hexagonal RuRh [P-6m2] was studied in r²SCAN, where its density ρ equals 12.46 g cm⁻³, its cohesive energy equals 5.84 eV atom⁻¹ and its Fermi-level density of states equals 1.05 per eV per atom.